{"compound": "NaSbSSe", "space_group": "R3m", "method": "PBE", "volume of the conventional unit cell (hexagonal axes, 12 atoms) [Å³]": 298.0}
{"compound": "Ag6Cu", "space_group": "R-3", "method": "HSE06", "volume of the conventional unit cell (hexagonal axes) [Å³]": 356.6, "number of atoms in the cell": 21}
{"compound": "hexagonal titanium monosilicide (TiSi)", "space_group": "P6₃/mmc, #194", "method": "PBE", "volume of the conventional unit cell (4 atoms) [Å³]": 82.82, "volume per atom [Å³]": 20.71}
{"compound": "RbN", "space_group": "P4/nmm", "method": "r²SCAN", "volume of the conventional unit cell [Å³]": 587.8, "number of atoms in the cell": 16, "volume per atom [Å³]": 36.74}
{"compound": "rhombohedral S1 Se1 Sn2", "space_group": "R3m, #160", "method": "LDA", "volume of the conventional unit cell (hexagonal axes) [Å³]": 303.2, "number of formula units Z": 3}
{"compound": "monoclinic O6 Pt2 Sn1", "space_group": "C2/m, #12", "method": "r2SCAN+D3(BJ)", "volume of the conventional unit cell [Å³]": 218.6, "number of formula units Z": 2}
{"compound": "Mg5PdGa4", "space_group": "P4/mmm", "method": "r²SCAN", "volume of the conventional unit cell (10 atoms) [Å³]": 179.8}
{"compound": "rhombohedral Ge3 Sn1", "space_group": "R3m, #160", "method": "MACE-MPA-0 (machine-learned potential)", "volume of the conventional unit cell (hexagonal axes) [Å³]": 314.2, "number of formula units Z": 3, "volume per atom [Å³]": 26.18}
{"compound": "wurtzite zinc telluride", "method": "revPBE", "volume of the conventional unit cell [Å³]": 121.3, "number of formula units Z": 2}
{"compound": "orthorhombic Mo4 N3", "space_group": "Cmmm, #65", "method": "PET-OMAD-S (machine-learned potential)", "volume of the conventional unit cell (14 atoms) [Å³]": 148.4}
{"compound": "cubic Co1 V1", "space_group": "Pm-3m, #221", "method": "r²SCAN", "volume of the conventional unit cell (Z = 1) [Å³]": 24.11, "volume per atom [Å³]": 12.05}
{"compound": "trigonal Cd1 S1 Se1 Zn1", "space_group": "P3m1, #156", "method": "PBEsol", "volume of the conventional unit cell (4 atoms) [Å³]": 94.32}
{"compound": "tetragonal Cr1 Mo1 Pt8", "space_group": "P4/m, #83", "method": "r²SCAN", "volume of the conventional unit cell [Å³]": 151.0, "number of atoms in the cell": 10}
{"compound": "RuCoNiPdSi8", "space_group": "R3m", "method": "PBE", "volume of the conventional unit cell (hexagonal axes, 36 atoms) [Å³]": 516.8}
{"compound": "monoclinic Ag1 Au2 Cu2 Pd1 Sn2", "space_group": "Pm, #6", "method": "WC", "volume of the conventional unit cell [Å³]": 134.1, "number of formula units Z": 1, "volume per atom [Å³]": 16.77}
{"compound": "trigonal Ba1 Ir1 La1", "space_group": "P3m1, #156", "method": "SOGGA", "volume of the conventional unit cell [Å³]": 107.6, "number of atoms in the cell": 3}